aluminum lanthanum silicon zirconium oxide glass (La/(Al+La+Si+Zr) = 0.31, Si/(Al+La+Si+Zr) = 0.25, Zr/(Al+La+Si+Zr) = 0.12) / r2SCAN+rVV10 (remark: a learned potential made the glass; this method failed its lab check; its conductivities tend to be low) / AF thermal conductivity at 600 K: 0.897 W/(m·K)
Se-Ge-S glass (26 at.% Ge and 17 at.% S, balance Se) / r2SCAN+rVV10 (remark: a learned potential made the glass; this method failed its lab check; its conductivities tend to be low) / AF thermal conductivity at 100 K: 0.128 W/(m·K) / AF thermal conductivity at 150 K: 0.136 W/(m·K) / AF thermal conductivity at 200 K: 0.140 W/(m·K) / AF thermal conductivity at 250 K: 0.142 W/(m·K) / AF thermal conductivity at 400 K: 0.144 W/(m·K) / AF thermal conductivity at 500 K: 0.145 W/(m·K)
silicon zirconium germanium oxide glass (Si0.61Zr0.21Ge0.18O2) / r2SCAN+rVV10 (remark: a learned potential made the glass; this method failed its lab check; its conductivities tend to be low) / AF thermal conductivity at 600 K: 0.787 W/(m·K)
silicon zinc titanium oxide glass (Zn/(Si+Zn+Ti) = 0.19, Ti/(Si+Zn+Ti) = 0.18) / r2SCAN+rVV10 (remark: a learned potential made the glass; this method failed its lab check; its conductivities tend to be low) / AF thermal conductivity at 600 K: 0.922 W/(m·K)
HfON glass (38.3 at.% Hf, 32.1 at.% O and 29.6 at.% N) / r2SCAN+rVV10 (remark: a learned potential made the glass; this method failed its lab check; its conductivities tend to be low) / AF thermal conductivity at 100 K: 0.427 W/(m·K) / AF thermal conductivity at 150 K: 0.577 W/(m·K) / AF thermal conductivity at 200 K: 0.694 W/(m·K) / AF thermal conductivity at 250 K: 0.781 W/(m·K) / AF thermal conductivity at 400 K: 0.924 W/(m·K) / AF thermal conductivity at 500 K: 0.969 W/(m·K)
C:H glass (17 at.% H, 1.867 g/cm3) / r2SCAN+rVV10 (remark: a learned potential made the glass; this method failed its lab check; its conductivities tend to be low) / AF thermal conductivity at 600 K: 1.92 W/(m·K)
amorphous Ge29Si21Te42Se8 / r2SCAN+rVV10 (remark: a learned potential made the glass; this method failed its lab check; its conductivities tend to be low) / AF thermal conductivity at 100 K: 0.129 W/(m·K) / AF thermal conductivity at 150 K: 0.136 W/(m·K) / AF thermal conductivity at 200 K: 0.139 W/(m·K) / AF thermal conductivity at 250 K: 0.140 W/(m·K) / AF thermal conductivity at 400 K: 0.142 W/(m·K) / AF thermal conductivity at 500 K: 0.142 W/(m·K)
SiYON glass (30.5 at.% Si, 9.1 at.% Y, 32 at.% O and 28.4 at.% N) / r2SCAN+rVV10 (remark: a learned potential made the glass; this method failed its lab check; its conductivities tend to be low) / AF thermal conductivity at 100 K: 0.395 W/(m·K) / AF thermal conductivity at 150 K: 0.582 W/(m·K) / AF thermal conductivity at 200 K: 0.721 W/(m·K) / AF thermal conductivity at 250 K: 0.824 W/(m·K) / AF thermal conductivity at 400 K: 1.01 W/(m·K) / AF thermal conductivity at 500 K: 1.07 W/(m·K)